HSE06 predicts that a Cr atom occupying a Ga lattice site in Ga7BN8 [Cm] (site 4b at 0.34 0.24 0.17) has a zero-phonon line energy E_ZPL for capture of an electron by the defect with charge +1 of 1.88 eV, a Franck-Condon shift dFC for capture of an electron by a center of charge +1 of 0.87 eV, an avg. phonon energy (e⁻ capture at q = +1) of 79 meV, a Huang–Rhys factor (lower bound) for electron capture in the +1 charge state of 11.0, a classical electron capture barrier for charge state +1 of 0.29 eV and an emission maximum assuming radiative electron capture by a center of charge +1 of 1.01 eV.
r2SCAN with HSE06 band edges predicts that a Mg atom occupying a Sm lattice site in RbSmO2 [R-3m] (remark: further charges may be stable) has a zero-phonon line energy E_ZPL for capture of an electron by the defect with charge 0 of 3.66 eV, a Franck-Condon shift dFC for capture of an electron by a center of charge 0 of 1.08 eV, an avg. phonon energy (e⁻ capture at q = 0) of 38 meV, a Huang–Rhys factor (lower bound) for electron capture in the 0 charge state of 28.9, a classical electron capture barrier for charge state 0 of 1.53 eV and an emission maximum assuming radiative electron capture by a center of charge 0 of 2.58 eV.
r2SCAN with HSE06 band edges gives a Mo atom occupying a vanadium lattice site in Ba5V3O12F [P6_3/m] a zero-phonon line for hole capture in charge state 0 of 4.32 eV, a Franck–Condon shift for hole capture at charge 0 of 1.44 eV, a mean phonon energy of the q → q + 1 hole-capture transition with q = 0 of 63 meV, a Huang–Rhys factor S (lower bound, hole capture, q = 0) of 22.9, a classical hole capture barrier (q = 0) of 1.44 eV and a PL peak position for radiative hole capture by the 0 charge state of 2.88 eV.
r2SCAN with HSE06 band edges predicts that a La atom occupying a Sr lattice site in SrTaF7 [P2_1/m] (remark: further charges may be stable; Its formation energy is below zero at every Fermi level, so either the crystal takes up this defect in bulk, or a competing phase that would limit it isn't listed) has a zero-phonon line for hole capture in charge state 0 of 6.02 eV, a Franck–Condon shift for hole capture at charge 0 of 1.30 eV, a mean phonon energy of the q → q + 1 hole-capture transition with q = 0 of 66 meV, a Huang–Rhys factor S (lower bound, hole capture, q = 0) of 19.7, a classical hole capture barrier (q = 0) of 4.27 eV and a PL peak position for radiative hole capture by the 0 charge state of 4.72 eV.
r2SCAN with HSE06 band edges gives Mo on La's site in hexagonal La2O3 [P-3m1] a zero-phonon line energy E_ZPL for capture of an electron by the defect with charge +3 of 2.74 eV, a Franck-Condon shift dFC for capture of an electron by a center of charge +3 of 1.08 eV, an avg. phonon energy (e⁻ capture at q = +3) of 74 meV, a Huang–Rhys factor (lower bound) for electron capture in the +3 charge state of 14.6, a classical electron capture barrier for charge state +3 of 0.64 eV and an emission maximum assuming radiative electron capture by a center of charge +3 of 1.66 eV.
r2SCAN+rVV10 with HSE06 band edges predicts that In on Sn's site in Ba13Sn8Si6As22 [I-42m] (remark: further charges may be stable) has a zero-phonon line energy E_ZPL for capture of an electron by the defect with charge 0 of 0.74 eV, a Franck-Condon shift dFC for capture of an electron by a center of charge 0 of 0.25 eV, an avg. phonon energy (e⁻ capture at q = 0) of 18 meV, a Huang–Rhys factor (lower bound) for electron capture in the 0 charge state of 14.0, a classical electron capture barrier for charge state 0 of 0.24 eV and an emission maximum assuming radiative electron capture by a center of charge 0 of 0.49 eV.
r2SCAN with HSE06 band edges predicts that a Cr atom occupying a Zr lattice site in c-Zr3N4 [I-43d] has a zero-phonon line energy E_ZPL for capture of an electron by the defect with charge 0 of 1.00 eV, a Franck-Condon shift dFC for capture of an electron by a center of charge 0 of 0.48 eV, an avg. phonon energy (e⁻ capture at q = 0) of 57 meV, a Huang–Rhys factor (lower bound) for electron capture in the 0 charge state of 8.3, a classical electron capture barrier for charge state 0 of 0.14 eV and an emission maximum assuming radiative electron capture by a center of charge 0 of 0.52 eV.
r2SCAN with HSE06 band edges gives a Se-on-O antisite in La2O2Se [P-3m1] a zero-phonon line energy E_ZPL for capture of an electron by the defect with charge +1 of 2.88 eV, a Franck-Condon shift dFC for capture of an electron by a center of charge +1 of 0.63 eV, an avg. phonon energy (e⁻ capture at q = +1) of 27 meV, a Huang–Rhys factor (lower bound) for electron capture in the +1 charge state of 23.8, a classical electron capture barrier for charge state +1 of 1.99 eV and an emission maximum assuming radiative electron capture by a center of charge +1 of 2.25 eV.
r2SCAN+rVV10 with HSE06 band edges gives a Zn-on-Er antisite in CsErZnSe3 [Cmcm] a zero-phonon line energy E_ZPL for capture of an electron by the defect with charge 0 of 2.21 eV, a Franck-Condon shift dFC for capture of an electron by a center of charge 0 of 0.74 eV, an avg. phonon energy (e⁻ capture at q = 0) of 16 meV, a Huang–Rhys factor (lower bound) for electron capture in the 0 charge state of 45.7, a classical electron capture barrier for charge state 0 of 0.73 eV and an emission maximum assuming radiative electron capture by a center of charge 0 of 1.47 eV.
r2SCAN+rVV10 with HSE06 band edges gives Fe on Er's site in CsErCdTe3 [Cmcm] a zero-phonon line energy E_ZPL for capture of an electron by the defect with charge 0 of 1.54 eV, a Franck-Condon shift dFC for capture of an electron by a center of charge 0 of 0.24 eV, an avg. phonon energy (e⁻ capture at q = 0) of 13 meV, a Huang–Rhys factor (lower bound) for electron capture in the 0 charge state of 18.1, a classical electron capture barrier for charge state 0 of 1.71 eV and an emission maximum assuming radiative electron capture by a center of charge 0 of 1.29 eV.
r2SCAN with HSE06 band edges predicts that a Cu-on-Li antisite in LiCuCO3 [P2_1/c] has a zero-phonon line for hole capture in charge state -2 of 2.08 eV, a classical hole capture barrier (q = -2) of 0.28 eV and a PL peak position for radiative hole capture by the -2 charge state of 1.07 eV.
r2SCAN+rVV10 with HSE06 band edges predicts that an In-site vacancy in Cs2RbInP2 [Ibam] has a zero-phonon line for hole capture in charge state -2 of 0.97 eV, a Franck–Condon shift for hole capture at charge -2 of 0.21 eV, a PL peak position for radiative hole capture by the -2 charge state of 0.76 eV and an emission FWHM at 300 K for hole capture in charge state -2 of 0.25 eV.